r2SCAN+D4 predicts that CdPO$_{2}$Cl (P2$_{1}$/m) has a unit cell volume (10 atoms) of 160.9 Å³.